Calculated properties

| formula | space group | method | result |
|---|---|---|---|
| rhombohedral Zr3Nb4N8 | R3m | r2SCAN | volume of the conventional unit cell (hexagonal axes) 530.5 Å³; number of formula units Z 3; volume per atom 11.79 Å³ |
| rhombohedral LaScIn2O6 | R-3 | r2SCAN | cell volume (hexagonal axes) 454.4 Å³; number of formula units Z 3; volume per atom 15.15 Å³ |
| rhombohedral KScO2 | R-3m | r2SCAN | conventional cell volume (hexagonal axes) 163.6 Å³; number of formula units Z 3 |
| hexagonal CsTiCl3 | P-6m2 | PBE | unit cell volume (Z = 2) 289.3 Å³ |
| tetragonal Y2Si | I4/mcm | MACE-MPA-0 (machine-learned potential) | cell volume V 306.4 Å³; number of atoms in the cell 12 |
| CoZnMn4O8 | F-43m | PBE+U | unit-cell volume (56 atoms) 630.0 Å³ |
| RuGe2Al6 | P-62m | HSEsol | conventional cell volume 145.0 Å³; number of atoms in the cell 9 |
| stannite-type Cu2ZnGeTe4 | - | HISS | volume of the conventional unit cell (Z = 2) 434.0 Å³; volume per atom 27.13 Å³ |
| anti-Ruddlesden-Popper Ca4Sb2O | I4/mmm | r²SCAN+rVV10 | unit cell volume (Z = 2) 353.2 Å³ |
| GaAlS3 | Pmn21 | PBE+D3(BJ) | cell volume V 222.3 Å³; number of formula units Z 2; volume per atom 22.23 Å³ |
| Cu5Co6O12 | R3m | r²SCAN+U+rVV10 | unit-cell volume (hexagonal axes, 138 atoms) 1341 Å³ |
| monoclinic Ta2MoTe6 | C2/m | r²SCAN+rVV10 | cell volume V (Z = 2) 485.8 Å³ |
| WC-type HfS | - | PBEsol | unit-cell volume (2 atoms) 33.28 Å³ |
| tetragonal Sc4GeSe3 | I4/mmm | r2SCAN | unit-cell volume 328.6 Å³; number of formula units Z 2; volume per atom 20.54 Å³ |
| Ti2Pt2Co3Cu | Pm | EAM (force field) | cell volume 107.4 Å³; number of formula units Z 1 |
| ZnSnO3 | Pnma | PET-OMat-S (machine-learned potential) | unit cell volume (Z = 4) 230.0 Å³ |
| orthorhombic LaScGe2 | Amm2 | r2SCAN | unit-cell volume 187.8 Å³; number of atoms in the cell 8 |
| orthorhombic C2H4AlCl4Cu | Pna2_1 | r²SCAN+rVV10 | cell volume (48 atoms) 783.4 Å³ |
| orthorhombic La3Y3Zn3Mg2Al | Imm2 | PBEsol | conventional cell volume (24 atoms) 603.7 Å³ |
| hexagonal La4Cu3WO12 | P6_3/mmc | r²SCAN+U | unit-cell volume 601.2 Å³; number of atoms in the cell 40; volume per atom 15.03 Å³ |
| orthorhombic ScHfB4 | Immm | HSE06 | unit cell volume (12 atoms) 118.7 Å³ |
| rhombohedral SnGeSc4S8 | R3m | HSE06 | conventional cell volume (hexagonal axes) 982.6 Å³; number of formula units Z 3 |
| wurtzite MgS | P6_3mc | r2SCAN | unit-cell volume (4 atoms) 90.30 Å³ |
| layered hexagonal AlN | - | PBEsol | volume of the unit cell (4 atoms) 39.08 Å³ |